With r²SCAN, we obtain for BaCaO6Sn2 (space group P4/mmm) a cell volume V of 135.7 Å³ and a number of atoms in the cell of 10.